Simulation summary

We ran rigid-ion Morse (force field) on Sr2GeO4 [Fddd] and found that its volume of the unit cell is 932.0 Å³, its number of atoms in the cell is 56 and its volume per atom is 16.64 Å³.
We ran DFT (PBEsol) on InCoY₃S₇ [P6₃, hexagonal] and found that its conventional cell volume is 481.0 Å³ and its number of atoms in the cell is 24.
We ran PBE+U on VNa₃B₆O₁₃ [P2₁2₁2₁, orthorhombic] (remark: it relaxed far from the starting structure) and found that its volume of the unit cell is 1037 Å³ and its number of formula units Z is 4.
We ran DFT (PBEsol) on CuZn₁₁Ca₂Ge₄ [I4/mmm, tetragonal] and found that its cell volume V is 588.5 Å³ and its number of formula units Z is 2.
When VTl₂NaCl₆ [C2/m, monoclinic] is calculated with r2SCAN+U, the unit cell volume (Z = 2) is 573.2 Å³.
When CdPt [P4/nmm, tetragonal] is calculated with PET-MAD-S 1.6 (machine-learned potential), the volume of the conventional unit cell (Z = 2) is 70.88 Å³ and the volume per atom is 17.72 Å³.
When PbSiP2 [I-42d] is calculated with r2SCAN meta-GGA, the volume of the conventional unit cell (Z = 4) is 362.8 Å³.
When Ca3Cu2Zn2P4 [P-3m1] is calculated with MN15, the volume of the unit cell is 206.7 Å³, the number of formula units Z is 1 and the volume per atom is 18.79 Å³.